First-principles data

Formula  Symmetry  Theory  Result
HfRhPb  Pnma, no. 62  r²SCAN+rVV10  cell volume (Z = 4) 238.5 Å³
ZnGaAlS₂O₂  C2, no. 5  HSE06  cell volume (14 atoms) 232.5 Å³; volume per atom 16.60 Å³
Ba₂LaNiO₅  Ima2, no. 46  r²SCAN+U  cell volume (Z = 4) 580.3 Å³; volume per atom 16.12 Å³
HfTiCN  R3m  PET-OMat-S (machine-learned potential)  cell volume (hexagonal axes) 132.7 Å³; number of atoms in the cell 12; volume per atom 11.06 Å³
MoRuSi  F4̄3m, no. 216  PBEsol  cell volume (12 atoms) 190.5 Å³
Sn  Pm-3m  LDA  cell volume 26.98 Å³; number of atoms in the cell 1
I-AuBr  I41/amd  r²SCAN+rVV10  cell volume (16 atoms) 441.1 Å³
Ti₄NiPt₃Ge₄  P4̄3m, no. 215  PBEsol  cell volume (Z = 1) 199.6 Å³
CaZnNF  R3̄m, no. 166  r2SCAN  cell volume (hexagonal axes) 305.0 Å³; number of formula units Z 6
Gd₃Y₁₃O₂₄  C2, no. 5  r2SCAN  cell volume 1206 Å³; number of atoms in the cell 80; volume per atom 15.08 Å³
rhombohedral Bi2Se3  R-3m  PBE+D3(BJ)  cell volume (hexagonal axes) 421.9 Å³; number of formula units Z 3
ZnCuSi  F4̄3m, no. 216  PBEsol  cell volume 177.1 Å³; number of atoms in the cell 12
CsIrS2  R3m  PET-OMAD-S (machine-learned potential)  cell volume (hexagonal axes) 261.0 Å³; number of formula units Z 3
Ge₂Si  P3m1, no. 156  r2SCAN  cell volume 262.5 Å³; number of atoms in the cell 12; volume per atom 21.88 Å³
Sc₂PdCdZn₂  Amm2, no. 38  PBEsol  cell volume 416.9 Å³; number of atoms in the cell 24
As4O5Cl2  P21/c  r²SCAN+rVV10  cell volume 401.5 Å³; number of formula units Z 2